monoclinic DyH6P3O6 in C2/m; r²SCAN+rVV10; layer thickness z_max − z_min from atomic coordinates 6.73 Å; interlayer distance in the bulk crystal 5.84 Å; nearest atom-pair distance across the interlayer gap 2.44 Å
hexagonal CoAuO2 in P6_3/mmc; DFT (PBEsol) (remark: without LO-TO splitting); maximum zone-center phonon frequency (no LO-TO splitting) 645 cm-1
ThGeS in I4/mmm; HSE06 + spin-orbit coupling; intrinsic Seebeck coefficient along the a axis at 300 K 35 uV/K; intrinsic Seebeck coefficient along the a axis at 600 K 56 uV/K; intrinsic Seebeck coefficient along the a axis at 900 K 58 uV/K
monoclinic TiHf3S2Se6 in C2/m; HSE06+D3; average layer spacing d_avg 6.249 Å
tetragonal Sn2Ni2BaO7 in I4/mmm; r²SCAN+U; elastic constant C11 320 GPa; elastic constant C12 96.4 GPa; elastic constant C13 97.3 GPa; elastic constant C33 274 GPa; elastic constant C44 85.9 GPa; elastic constant C66 88.8 GPa
Ca2Pt4GaSi3 in P-4m2; r2SCAN meta-GGA; absorptive part of the interband relative permittivity at 3 eV 7.5; absorptive part of the interband relative permittivity at 5 eV 6.5
rhombohedral C15H24CrN3 in R3; HSE06 hybrid DFT; calculated energy band gap 4.71 eV
tetragonal Al3CuAs2Se2 in P-4m2; r²SCAN + spin-orbit coupling; magnitude of the valence-band spin splitting 1 meV; k-linear spin-splitting coefficient of the valence band 0.06 eV Å; conduction-band spin splitting Δ_c 0.00 meV
rock-salt indium nitride, holes; r²SCAN + spin-orbit coupling (remark: The undoped crystal's own electrons and holes change the coefficient by 10 μV/K or more up to 10¹⁹ per cm³ at 600 K and up to 10²⁰ at 900 K, and the second set's often at heavier doping and lower temperature too. Those values, of which some even have their sign reversed, hang on the gap, and on giving electrons and holes the same relaxation time. r2SCAN usually makes a gap too narrow. HSE06 gives these bands a gap of 0.96 eV); Seebeck coefficient S at T = 900 K and doping concentration 1e+18 cm⁻³ -33 uV/K; Seebeck coefficient S at T = 900 K and doping concentration 1e+19 cm⁻³ 144 uV/K; Seebeck coefficient S at T = 900 K and doping concentration 1e+20 cm⁻³ 444 uV/K; Seebeck coefficient S at T = 900 K and doping concentration 1e+21 cm⁻³ 269 uV/K
Y2Nb2CSi2 in C2/m; PET-OMat-S (machine-learned potential) (remark: without LO-TO splitting); maximum zone-center phonon frequency (no LO-TO splitting) 667 cm-1
orthorhombic In5Au6 in Cmmm; r2SCAN meta-GGA; density of states at the Fermi energy including spin-orbit interaction 0.35 per eV per atom
PuClF2 in Cmcm; r²SCAN+U; magnetic moment 1.25 μB/atom
monoclinic CoSCl in C2/m; r²SCAN+rVV10 (remark: doubtful); reciprocal of the direction-averaged inverse hole effective mass 2.475 m_0
monoclinic V2SrO4 in P2_1/c; r2SCAN meta-GGA; density ρ 5.36 g/cm³; cohesive energy (E_coh) 6.01 eV per atom
cubic BiAu2Y in Fm-3m; r2SCAN meta-GGA; spectral position of the reflectivity minimum 580 nm; reflectance R(λ_dip) 62 %
Ca4Mg4SeSTe6 in Pm; r²SCAN+D3(BJ); conduction-band effective mass 0.27 m_0